compound & symmetry & method & energy above hull [meV/atom] & cohesive energy [eV/atom] & density [g/cm³] & formation energy with spin-orbit coupling [eV/atom] \\
\hline
CsSnSbS3 & P21/m & r2SCAN+rVV10 & 40 & 3.45 & 4.49 & -0.730 \\